Calculated properties

Calculations on Ru2MnSe5 [Cmc21] with DFT (r2SCAN) yield a unit cell volume of 2914 Å³, a number of atoms in the cell of 160 and a volume per atom of 18.21 Å³.

With EAM (force field), we obtain for Al5Pt [P4/mmm] a cell volume V of 95.44 Å³ and a number of formula units Z of 1.

With SevenNet-0 (machine-learned potential), we obtain for Li3Y [Fm-3m] a unit cell volume of 378.7 Å³ and a number of atoms in the cell of 16.

Calculations on Pb3MgSr2 [Cm] with hybrid DFT (HSE06) yield a volume of the unit cell of 392.0 Å³ and a number of formula units Z of 2.

With DFT (r2SCAN), we obtain for TaZnAl2 [P4/mmm] a unit-cell volume (4 atoms) of 62.56 Å³.

Calculations on Pt2PdTiSi4 [Pm] with DFT (PBE) yield a unit cell volume of 123.2 Å³ and a number of formula units Z of 1.

Calculations on B2 CsI with PET-OMat-S (machine-learned potential) yield a volume of the conventional unit cell of 102.2 Å³ and a number of formula units Z of 1.

With WC, we obtain for MgSrSi [P4/nmm] a volume of the conventional unit cell of 151.6 Å³ and a number of formula units Z of 2.